Calculated properties

LDA gives Li₂SrSnTe₄ (I4̄2m) a unit cell volume of 474.4 Å³ and a number of atoms in the cell of 16. PET-OMAD-S (machine-learned potential) gives V₆CN₂ (P312) a cell volume V (Z = 1) of 92.54 Å³. PBEsol predicts that Te3SeO8 (C2) has a volume of the conventional unit cell of 341.5 Å³ and a number of formula units Z of 2. r²SCAN+rVV10 predicts that Li2CaSiO4 (I-42m) has a cell volume of 161.8 Å³ and a number of atoms in the cell of 16. AM05 predicts that rhombohedral KNbO₃ (R3m) has a conventional cell volume (hexagonal axes) of 193.4 Å³ and a number of formula units Z of 3. r2SCAN predicts that RbAlO₂ (I4̄2d) has a conventional cell volume of 247.7 Å³ and a number of formula units Z of 4. r2SCAN gives Y₄RuGa (P2₁/m) a conventional cell volume (Z = 2) of 301.1 Å³. r²SCAN+rVV10 gives Bi₄Te₅ (P3̄m1) a unit cell volume of 944.5 Å³ and a number of formula units Z of 3. rev-vdW-DF2 gives WAl₄ (Cm) a cell volume of 482.4 Å³, a number of formula units Z of 6 and a volume per atom of 16.08 Å³. r²SCAN+rVV10 predicts that La₆ZnSe₅ (C2/m) has a cell volume of 685.2 Å³ and a number of atoms in the cell of 24. r2SCAN predicts that GaAlSb₂ (P4̄m2) has a volume of the unit cell of 233.8 Å³ and a number of atoms in the cell of 8. r²SCAN+rVV10 predicts that Pb₂MoO₅ (I4mm) has a volume of the unit cell of 285.8 Å³, a number of atoms in the cell of 16 and a volume per atom of 17.86 Å³. PBE predicts that double perovskite Cs2NaFeCl6 (Fm-3m) has a unit cell volume (Z = 4) of 1165 Å³. PET-OMat-S (machine-learned potential) predicts that Fe (Fm-3m) has a cell volume of 41.31 Å³ and a number of atoms in the cell of 4. PBEsol predicts that BaCaAu₂Sb₂ (P3̄m1) has a unit-cell volume of 162.1 Å³ and a number of atoms in the cell of 6. r2SCAN gives OsIr (Pmma) a cell volume (Z = 2) of 56.40 Å³ and a volume per atom of 14.10 Å³.